DFT results

r²SCAN predicts that orthorhombic Ag2HgGeSe2Te2 [Fmm2, no. 42] (uniaxial strain ∥ [100]: -3%) (remark: without LO-TO splitting) has a highest zone-center phonon of 247 cm⁻¹.
r²SCAN predicts that cubic Ba2MgTeO6 [Fm-3m, no. 225] (300 K) has a frequency below which heat is carried in 100 nm grains (50%) of 85 cm-1 and a frequency below which heat is carried in 100 nm grains (90%) of 227 cm-1.
r²SCAN predicts that SiO2 [Cmc21] has a r2SCAN gap without the coupling of 6.48 eV. When SiO2 (phase not stated) is measured, the band gap is 9.0 eV (300 K).
r2SCAN+rVV10 gives monoclinic Sn3AsSe2 [C2/c, no. 15] a volume of 25.5 Å³ per atom.
PET-OMat-S+D3(BJ) (machine-learned potential) gives trigonal Ga3Al3P4N2 [P3m1, no. 156] ((11-20) biaxial strain, ε = -3.6%) an energy relative to the unstrained cell of 30.32 meV/atom and a mean in-plane stress, positive in tension of -8.178 GPa.
r2SCAN+rVV10 predicts that the (11-2) surface of C3H6N7NaO2 [C2/c] (ending in half a plane of Na2H6 over CH2NO2) has a filled surface states above valence top of 0.11 eV and a tensile surface stress averaged over directions of 0.3 N/m.
r²SCAN predicts that Sc6TeSe2S3 [C2/m] has an absorption of a small sphere in water (400 to 700 nm) of 30 μm²/μm³ and an absorption of a small sphere in water (700 to 1350 nm) of 9.1 μm²/μm³.
HSE06 gives a substitutionally disordered alloy of ZnGe0.375Si0.625P2 [I-42d, no. 122] a calculated band gap with spin-orbit coupling of 1.97 eV, a calculated least direct gap of 1.99 eV and a calculated gap bowing of 0.09 eV.